Simulation summary

We ran r2SCAN on TiAl2 (Cmmm) and found that its ΔE$_{hull}$ is 0.0 meV atom⁻¹, its cohesive energy E$_{c}$ is 4.42 eV/atom, its N(E$_{F}$) is 0.36 per eV per atom, its γ$_{bare}$ is 2.58 mJ/(mol K²) and its density is 3.59 g/cc. Experimentally, TiAl2 (I41/amd) has a density of 3.512 g/cm³ (X-ray density).
We ran r2SCAN on La5Ru2Ga (I4/mcm) and found that its ΔE$_{hull}$ is 40 meV atom⁻¹, its cohesive energy E$_{c}$ is 4.77 eV/atom, its N(E$_{F}$) is 1.06 per eV per atom, its γ$_{bare}$ is 19.92 mJ/(mol K²) and its density is 7.24 g/cc.
We ran r2SCAN on V$_{2}$CrGa$_{2}$ (C2/m) and found that its ΔE$_{hull}$ is 56 meV atom⁻¹, its cohesive energy E$_{c}$ is 3.89 eV/atom, its N(E$_{F}$) is 0.42 per eV per atom, its γ$_{bare}$ is 4.90 mJ/(mol K²) and its density is 6.90 g/cc.
We ran r2SCAN on V$_{12}$Sn$_{3}$As (Pmmm) and found that its ΔE$_{hull}$ is 36 meV atom⁻¹, its cohesive energy E$_{c}$ is 4.50 eV/atom, its N(E$_{F}$) is 0.90 per eV per atom, its γ$_{bare}$ is 33.9 mJ/(mol K²), its density is 7.37 g/cc and its ΔE$_{f}$ with SOC is -0.206 eV/atom.
When a-Fe$_{72}$B$_{16}$Cr$_{6}$Si$_{6}$ is calculated with r2SCAN (remark: a learned potential made the glass), the vibrational contribution to the entropy at room temperature is 3.03 k_B per atom and the phonon zero-point energy is 47.6 meV atom⁻¹.
When LaScNi$_{2}$Sn$_{2}$ (P-3m1) (under +2.25% shear between [11-20] and [0001]) is calculated with PBEsol+DMFT, the Sommerfeld coefficient γ is 7.608 mJ/(mol K²).
We ran r2SCAN+rVV10, harmonic on Cu3TaTe4 (P-43m) and found that its highest r2SCAN phonon frequency is 228 cm⁻¹, its phonon entropy at 298 K calculated with r2SCAN is 318.4 J/(mol K), its frequency of the leading phonon instability in r²SCAN (negative, 0 if no mode is unstable) is 0 cm⁻¹, its r2SCAN rms vibrational amplitude of Te per Cartesian direction at 0 K is 0.0383 Å, its average vibrational frequency of Te (r2SCAN) is 124 cm⁻¹ and its Te-sublattice mean force constant at the r2SCAN level is 142 N/m.
We ran r2SCAN+rVV10 on Sr$_{3}$Pt$_{2}$Sb$_{4}$ (C2/m) and found that its ΔE$_{hull}$ is 97 meV atom⁻¹, its cohesive energy E$_{c}$ is 4.16 eV/atom, its N(E$_{F}$) is 0.36 per eV per atom, its γ$_{bare}$ is 7.65 mJ/(mol K²), its density is 7.69 g/cc and its ΔE$_{f}$ with SOC is -0.897 eV/atom.
When CaZrAs$_{2}$ (R-3m) is calculated with r2SCAN, harmonic, the ratio of the frequencies just above and just below the lowest phonon gap in r2SCAN (1 for a gapless spectrum) is 1, the r2SCAN zero-point vibrational energy is 30.0 meV atom⁻¹ and the phonon entropy at 298 K calculated with r2SCAN is 132.0 J/(mol K).
When LaMgInBi3 (P21/m) is calculated with r2SCAN+rVV10, the ΔE$_{hull}$ is 61 meV atom⁻¹, the cohesive energy E$_{c}$ is 3.21 eV/atom, the N(E$_{F}$) is 0.26 per eV per atom, the γ$_{bare}$ is 3.60 mJ/(mol K²), the density is 8.08 g/cc and the ΔE$_{f}$ with SOC is -0.465 eV/atom.
When BaGe(AsO$_{4}$)$_{2}$ (C2/m) is calculated with r2SCAN, the C$_{V}$ at 50 K is 40 J/(mol K), the C$_{V}$ at 100 K is 95 J/(mol K), the C$_{V}$ at 200 K is 172 J/(mol K), the C$_{V}$ at 298 K is 215 J/(mol K), the C$_{V}$ at 600 K is 270 J/(mol K) and the C$_{V}$ at 1000 K is 288 J/(mol K).
We ran r2SCAN on Hf3Ru2Pt (P4/mmm) and found that its ΔE$_{hull}$ is 103 meV atom⁻¹, its cohesive energy E$_{c}$ is 7.11 eV/atom, its N(E$_{F}$) is 0.58 per eV per atom, its γ$_{bare}$ is 8.16 mJ/(mol K²), its density is 14.91 g/cc and its ΔE$_{f}$ with SOC is -0.883 eV/atom.
We ran r2SCAN on Ti2Si (P-62m) and found that its S$_{vib}$(50 K) is 1.8 J/(mol K), its S$_{vib}$(100 K) is 12.9 J/(mol K), its S$_{vib}$(200 K) is 42.3 J/(mol K), its S$_{vib}$(298 K) is 66.6 J/(mol K), its S$_{vib}$(600 K) is 114.9 J/(mol K) and its S$_{vib}$(1000 K) is 152.4 J/(mol K).
We ran r2SCAN on TiMnGa (P6$_{3}$/mmc) and found that its ΔE$_{hull}$ is 0.0 meV atom⁻¹, its cohesive energy E$_{c}$ is 4.01 eV/atom, its N(E$_{F}$) is 0.36 per eV per atom, its γ$_{bare}$ is 2.55 mJ/(mol K²) and its density is 6.35 g/cc.
We ran r2SCAN on Y$_{3}$Au$_{2}$Ga$_{3}$ (Cmcm) and found that its ΔE$_{hull}$ is 20 meV atom⁻¹, its cohesive energy E$_{c}$ is 4.33 eV/atom, its N(E$_{F}$) is 0.42 per eV per atom, its γ$_{bare}$ is 8.00 mJ/(mol K²), its density is 8.43 g/cc and its ΔE$_{f}$ with SOC is -0.885 eV/atom.
We ran r2SCAN+rVV10 on Ba$_{2}$AuSb (P4/mmm) and found that its ΔE$_{hull}$ is 111 meV atom⁻¹, its cohesive energy E$_{c}$ is 3.77 eV/atom, its N(E$_{F}$) is 0.31 per eV per atom, its γ$_{bare}$ is 2.88 mJ/(mol K²), its density is 7.13 g/cc and its ΔE$_{f}$ with SOC is -0.989 eV/atom.
We ran r2SCAN on Pd$_{12}$Cu$_{5}$Au (C2/m) and found that its ΔE$_{hull}$ is 26 meV atom⁻¹, its cohesive energy E$_{c}$ is 4.06 eV/atom, its N(E$_{F}$) is 1.09 per eV per atom, its γ$_{bare}$ is 46.4 mJ/(mol K²), its density is 11.61 g/cc and its ΔE$_{f}$ with SOC is -0.058 eV/atom.
When Sc2Cu4Zn3 (C2/m) is calculated with r2SCAN, the ΔE$_{hull}$ is 52 meV atom⁻¹, the cohesive energy E$_{c}$ is 3.36 eV/atom, the N(E$_{F}$) is 0.48 per eV per atom, the γ$_{bare}$ is 10.08 mJ/(mol K²) and the density is 6.88 g/cc.
We ran r2SCAN on Ti$_{5}$CuGa$_{3}$ (P6$_{3}$/mcm) and found that its ΔE$_{hull}$ is 43 meV atom⁻¹, its cohesive energy E$_{c}$ is 4.39 eV/atom, its N(E$_{F}$) is 0.73 per eV per atom, its γ$_{bare}$ is 15.48 mJ/(mol K²) and its density is 6.07 g/cc.
We ran r2SCAN on SrCaAgZn (Amm2) and found that its ΔE$_{hull}$ is 24 meV atom⁻¹, its cohesive energy E$_{c}$ is 2.30 eV/atom, its N(E$_{F}$) is 0.62 per eV per atom, its γ$_{bare}$ is 5.88 mJ/(mol K²) and its density is 4.29 g/cc.
We ran PBEsol+DMFT on Sc$_{2}$Fe$_{2}$CoAl (C2/m) (ε$_{biax}$ = +1% in the (100) plane) and found that its Sommerfeld coefficient γ is 81.54 mJ/(mol K²).
When In$_{4}$Ga$_{5}$ (I4/mmm) is calculated with r2SCAN, the ΔE$_{hull}$ is 105 meV atom⁻¹, the cohesive energy E$_{c}$ is 2.54 eV/atom, the N(E$_{F}$) is 0.35 per eV per atom, the γ$_{bare}$ is 7.47 mJ/(mol K²) and the density is 6.87 g/cc.
We ran r2SCAN+rVV10 on MoSbOF$_{9}$ (P2$_{1}$/c) and found that its C$_{V}$ at 50 K is 65 J/(mol K), its C$_{V}$ at 100 K is 128 J/(mol K), its C$_{V}$ at 200 K is 199 J/(mol K), its C$_{V}$ at 298 K is 235 J/(mol K), its C$_{V}$ at 600 K is 277 J/(mol K) and its C$_{V}$ at 1000 K is 290 J/(mol K).
When NiTeSe (P3m1) is calculated with PBEsol+DMFT, the Sommerfeld coefficient γ is 3.354 mJ/(mol K²).